Computed values

Crystal, Symmetry, Functional, M_tot per f.u. [μ_B]
KBrF4, "I4/mcm, #140", PBE0, 0.00